trigonal AuIn3Pd2 in P-3m1
functional: HSE12s
remark: without LO-TO splitting
highest-frequency Γ mode without LO–TO splitting: 140 1/cm

rhombohedral Ga4Pd3Pt in R3
functional: SevenNet-l3i5 (machine-learned potential)
ΔE_f: -0.7 eV atom⁻¹